formula & space group & functional & result \\
\hline
monoclinic Ba2SrCa6 & C2/m & r2SCAN & unit cell volume 894.6 Å³; number of formula units Z 2 \\
orthorhombic Sc3Ni & Cmcm & PBEsol & unit cell volume 318.3 Å³; number of atoms in the cell 16 \\
K2Lu2SnO6 & Cmcm & r2SCAN & unit cell volume 711.5 Å³; number of formula units Z 4; volume per atom 16.17 Å³ \\
TaCo4Cu & F-43m & r2SCAN & unit cell volume (24 atoms) 289.4 Å³; volume per atom 12.06 Å³ \\
orthorhombic CoCuBC & Amm2 & PBEsol & unit-cell volume 64.28 Å³; number of formula units Z 2 \\
tetragonal Th5SbTe4 & I4/m & r2SCAN & volume of the conventional unit cell (20 atoms) 634.8 Å³ \\
orthorhombic Ti2SiGe & Amm2 & PBEsol & volume of the unit cell 120.4 Å³; number of formula units Z 2 \\
monoclinic SnSi7 & Pm & PBE & cell volume (8 atoms) 176.7 Å³ \\
monoclinic SrYMgTaO6 & P2_1 & r2SCAN & cell volume V (Z = 2) 244.4 Å³ \\
triclinic C10H6Se2 & P-1 & PET-OMat-S+D3(BJ) (machine-learned potential) & unit cell volume 423.5 Å³; number of atoms in the cell 36 \\
LaZn2P2 & I4/mmm & HSE06 & unit cell volume (10 atoms) 188.5 Å³; volume per atom 18.85 Å³ \\
monoclinic Hf3S4Se2 & Cm & HSE06+D3(BJ) & unit-cell volume (Z = 2) 397.8 Å³ \\